First-principles data

Compound & Symmetry & Method & Electrons per atom (filled shells, Ti 3d) & Band centre from the Fermi level (filled shells, Ti 3d) [eV] & Electrons per atom (filled shells, Pd 4d) & Band centre from the Fermi level (filled shells, Pd 4d) [eV] & Electrons per atom (filled shells, In 5s) & Band centre from the Fermi level (filled shells, In 5s) [eV] \\
\hline
Ti2Pd2In & P42/mnm & DFT (r2SCAN) & 2.8 & -1.88 & 9.2 & -3.96 & 1.2 & -6.04 \\